DFT results

When Al3Ca (No. 166) is calculated with isotropic Eliashberg theory in PBEsol, the isotropic Eliashberg Tc is 1.0 K.